We ran dielectric-dependent PBE0 on a-Si₀.₉Ba₀.₁O₁.₉ in contact with InAlAs₂ (remark: a learned potential made the glass; this method failed its lab check) and found that its calculated dielectric film band gap (E_g) is 8.278 eV.

We ran dielectric-dependent PBE0 on amorphous Sr0.8Ge0.2O1.2 on 4H-SiC (remark: a learned potential made the glass) and found that its calculated dielectric film band gap (E_g) is 4.746 eV.